Computed values

Within DFT (r2SCAN), NaYTc2O6 (R3) is found to have a unit cell volume (hexagonal axes) of 375.0 Å³ and a number of formula units Z of 3.
magnesium germanium nitride (P3m1) was studied in DFT (PBE), where its unit-cell volume equals 49.39 Å³ and its number of formula units Z equals 1.
Within DFT (r2SCAN), CsZnGaTe3 (C2221) is found to have a unit cell volume (Z = 4) of 899.5 Å³.
Within HSEsol, Li7NbO6 (P1) is found to have a conventional cell volume of 121.7 Å³ and a number of atoms in the cell of 14.